Simulation summary

According to DFT (r2SCAN), Hf2MoIr (P4/mmm) has a convex hull distance ΔE_hull of 65 meV per atom, a cohesive energy Ec of 6.96 eV per atom, a DOS(EF) of 0.75 per eV per atom, a band value of the electronic specific heat coefficient of 7.04 mJ/(mol K²), a crystallographic density Dx of 15.15 g/cm3 and a ΔHf (incl. SOC) of -0.593 eV per atom.
At the DFT (r2SCAN) level, CoNiIr₂ (Cm) shows a convex hull distance ΔE_hull of 54 meV per atom, a cohesive energy Ec of 5.87 eV per atom, a DOS(EF) of 1.17 per eV per atom, a band value of the electronic specific heat coefficient of 11.00 mJ/(mol K²), a crystallographic density Dx of 16.56 g/cm3 and a ΔHf (incl. SOC) of 0.030 eV per atom.
At the r2SCAN+rVV10 level, BaFeP (P4/nmm) shows a convex hull distance ΔE_hull of 130 meV per atom, a cohesive energy Ec of 4.31 eV per atom, a DOS(EF) of 0.59 per eV per atom, a band value of the electronic specific heat coefficient of 4.20 mJ/(mol K²) and a crystallographic density Dx of 4.84 g/cm3.
At the r2SCAN+rVV10 level, Sb₃Se₄ (C2/m) shows a convex hull distance ΔE_hull of 95 meV per atom, a cohesive energy Ec of 2.92 eV per atom, a DOS(EF) of 0.19 per eV per atom, a band value of the electronic specific heat coefficient of 3.15 mJ/(mol K²), a crystallographic density Dx of 5.85 g/cm3 and a ΔHf (incl. SOC) of -0.176 eV per atom.
At the DFT (r2SCAN) level, Ca₂Pt₄Ge₃Bi (P4̄m2) shows a convex hull distance ΔE_hull of 88 meV per atom, a cohesive energy Ec of 4.79 eV per atom, a DOS(EF) of 0.45 per eV per atom, a band value of the electronic specific heat coefficient of 10.5 mJ/(mol K²), a crystallographic density Dx of 10.55 g/cm3 and a ΔHf (incl. SOC) of -0.671 eV per atom.
According to DFT (r2SCAN), MgRh₄Ir (C2/m) has a convex hull distance ΔE_hull of 99 meV per atom, a cohesive energy Ec of 5.21 eV per atom, a DOS(EF) of 1.33 per eV per atom, a band value of the electronic specific heat coefficient of 18.78 mJ/(mol K²), a crystallographic density Dx of 12.28 g/cm3 and a ΔHf (incl. SOC) of -0.117 eV per atom.
According to DFT (r2SCAN), MgZrPdCu (F4̄3m) has a convex hull distance ΔE_hull of 23 meV per atom, a cohesive energy Ec of 4.27 eV per atom, a DOS(EF) of 0.73 per eV per atom, a band value of the electronic specific heat coefficient of 6.84 mJ/(mol K²) and a crystallographic density Dx of 7.07 g/cm3.
According to DFT (r2SCAN), Sc₅MgP₆ (C2/m) has a convex hull distance ΔE_hull of 76 meV per atom, a cohesive energy Ec of 4.97 eV per atom, a DOS(EF) of 0.21 per eV per atom, a band value of the electronic specific heat coefficient of 5.9 mJ/(mol K²) and a crystallographic density Dx of 3.18 g/cm3.
According to DFT (r2SCAN), Ti₂TaC₃ (Pnma) has a convex hull distance ΔE_hull of 0.0 meV per atom, a cohesive energy Ec of 7.64 eV per atom, a DOS(EF) of 0.25 per eV per atom, a band value of the electronic specific heat coefficient of 3.48 mJ/(mol K²), a crystallographic density Dx of 8.25 g/cm3 and a ΔHf (incl. SOC) of -0.948 eV per atom.
At the DFT (r2SCAN) level, ThCu₅In (Pnma) shows a convex hull distance ΔE_hull of 0.0 meV per atom, a cohesive energy Ec of 4.20 eV per atom, a DOS(EF) of 0.36 per eV per atom, a band value of the electronic specific heat coefficient of 6.02 mJ/(mol K²), a crystallographic density Dx of 9.99 g/cm3 and a ΔHf (incl. SOC) of -0.235 eV per atom.
At the DFT (r2SCAN) level, Nb₂Co₃Ni₃ (Pmmm) shows a convex hull distance ΔE_hull of 52 meV per atom, a cohesive energy Ec of 5.25 eV per atom, a DOS(EF) of 0.55 per eV per atom, a band value of the electronic specific heat coefficient of 10.32 mJ/(mol K²) and a crystallographic density Dx of 9.41 g/cm3.
At the DFT (r2SCAN) level, Ca₆AuZn₅ (Cmmm) shows a convex hull distance ΔE_hull of 45 meV per atom, a cohesive energy Ec of 2.26 eV per atom, a DOS(EF) of 0.60 per eV per atom, a band value of the electronic specific heat coefficient of 16.9 mJ/(mol K²), a crystallographic density Dx of 4.37 g/cm3 and a ΔHf (incl. SOC) of -0.326 eV per atom.